Computed values

Calculations on Ca2Si2S3Te3 (#12) with DFT-LDA yield a unit cell volume of 469.1 Å³ and a number of formula units Z of 2. With PET-MAD-S 1.6+D3(BJ) (machine-learned potential), we obtain for Cs2Tl3I5 (#12) a cell volume V (Z = 2) of 960.2 Å³. Calculations on NbMo5Pt2 (#115) with PET-OMat-S (machine-learned potential) yield a unit-cell volume of 127.9 Å³ and a number of atoms in the cell of 8. Calculations on C3H4KN3O4 (#12) with r²SCAN+rVV10 yield a cell volume (120 atoms) of 1207 Å³. Calculations on HfZr2Nb2N5 (#160) with MACE-MPA-0 (machine-learned potential) yield a volume of the unit cell (hexagonal axes) of 348.6 Å³ and a number of atoms in the cell of 30. With r²SCAN+U, we obtain for Na2AgMnCl6 (#1) a cell volume of 232.3 Å³ and a number of atoms in the cell of 10. Calculations on NH6AsO4 (#122) with optB88-vdW yield a cell volume of 450.7 Å³, a number of formula units Z of 4 and a volume per atom of 9.390 Å³. With BLYP, we obtain for LiZn2GaO4 (#121) a conventional cell volume (16 atoms) of 195.9 Å³ and a volume per atom of 12.24 Å³. With r2SCAN meta-GGA, we obtain for AgAl (#65) a unit-cell volume of 230.7 Å³ and a number of atoms in the cell of 12. With AM05+U, we obtain for Rb2MnI6 (#225) a cell volume of 1456 Å³, a number of formula units Z of 4 and a volume per atom of 40.46 Å³. Calculations on Ca6PdAg2 (#71) with r2SCAN meta-GGA yield a cell volume of 1079 Å³ and a number of atoms in the cell of 36. With SevenNet-0 (machine-learned potential), we obtain for SrCo2Sn2 (#139) (remark: doubtful: it relaxed to a cell whose proportions differ from the given one's by over 8%) a cell volume V of 213.8 Å³ and a number of atoms in the cell of 10.